Sr2Rh4SbAs3 (space group P-4m2) was studied in r²SCAN, where its volume equals 19.6 Å³ per atom.